Simulation summary

CaAl2Si2O8 (P-3c1) was studied in r2SCAN, where its mean on-site force constant Φii of Ca equals 104 N/m, its mean on-site force constant Φii of Al equals 472 N/m, its mean on-site force constant Φii of Si equals 773 N/m and its mean on-site force constant Φii of O equals 345 N/m.
Sr3BiAlO6 (P21/c) was studied in r2SCAN, where its mean on-site force constant Φii of Sr equals 131 N/m, its mean on-site force constant Φii of Bi equals 288 N/m, its mean on-site force constant Φii of Al equals 328 N/m and its mean on-site force constant Φii of O equals 160 N/m.